{"compound": "Ta11Ru6Hg2 (001) surface", "space_group": "No. 139", "method": "the study of adsorption in HSE06+D4 (starting from r2SCAN's structures)", "energy change on oxygen adsorption using the HSE06 hybrid functional with Grimme's D4 dispersion [eV]": 2.36}
{"compound": "Cu2HgSnTe3Se (001) surface", "space_group": "No. 8", "method": "the study of adsorption in HSE06+D4 (starting from r2SCAN+rVV10's structures)", "remark": "on one of two sides that nearly tie", "energy change on oxygen adsorption using the HSE06 hybrid functional with Grimme's D4 dispersion [eV]": 1.81, "energy change on sulfur adsorption using the HSE06 hybrid functional with Grimme's D4 dispersion [eV]": 0.71, "oxygen adsorption energy minus sulfur adsorption energy using HSE06 with the D4 dispersion correction [eV]": 1.101}